Crystal & Space group & System & Method & Result \\
\hline
ordered CsGe0.5Si0.5Te2 & No. 70 & - & r2SCAN+rVV10 & calculated minimum direct energy gap 1.02 eV; calculated SOC-corrected band gap 0.80 eV \\
ordered Hg0.5Cd0.5Se(30-1) surface & No. 8 & terminated by HgCdSe2 over HgCdSe2 & r2SCAN+rVV10 & mean surface energy γ 0.38 J/m^2; directionally averaged mean tensile surface stress f 0.3 N/m \\
MnMoP2 & P63/mmc & - & PBEsol & mean atomic volume 13 Å^3/atom \\
AcRu2U & No. 166 & - & r2SCAN & unscreened Drude ħω_p 2.64 eV; minimum unscreened ħω_p over polarizations 1.87 eV; position of the lowest plasmon resonance 13.58 eV; α_s (opaque sample) 44 %; T_vis of a 10 nm film 16 %; width of the photon-energy range with hyperbolic dispersion 0.00 eV \\
CaGe2Pt & No. 71 & - & r2SCAN & average interband dielectric loss factor ε″ over the 800–2500 nm band 25 \\
TiNbAlN & P-6m2 & - & r2SCAN & bulk modulus 184 GPa \\
Ca2O7SrTi2 & No. 139 & - & r2SCAN & Ca quadrupolar coupling constant C_Q (absolute value) 3.80 MHz; highest pure quadrupole resonance frequency of calcium 0.813 MHz; V_zz(Ti) -0.29 ×10²¹ V/m²; quadrupole asymmetry parameter for titanium 0.00; Ti quadrupolar coupling constant C_Q (absolute value) 1.76 MHz; highest pure quadrupole resonance frequency of titanium 0.376 MHz \\
F8InZn2 & No. 2 & - & r2SCAN + SOC & orbital moment per Zn atom for M ∥ [−0.62 1 0.27] 0.008 μB; orbital moment per Zn atom for M ∥ [1 0.05 0.53] 0.008 μB \\